{"formula": "a-Si0.8Sc0.2OxNy (N/(N+O) = 0.22)", "xc": "r²SCAN", "remark": "a learned potential made the glass", "formation energy [eV/atom]": -2.558}
{"formula": "a-Se85Si15", "xc": "r²SCAN+D3", "remark": "a learned potential made the glass", "formation energy [eV/atom]": -0.129}
{"formula": "a-Al2O3-SiO2-La2O3 (35.3 mol% Al2O3 and 8.6 mol% La2O3, balance SiO2)", "xc": "r²SCAN", "remark": "a learned potential made the glass", "formation energy [eV/atom]": -3.116}
{"formula": "a-Si0.84Ti0.1Y0.06OxNy (N/(N+O) = 0.28)", "xc": "r²SCAN", "remark": "a learned potential made the glass", "formation energy [eV/atom]": -2.371}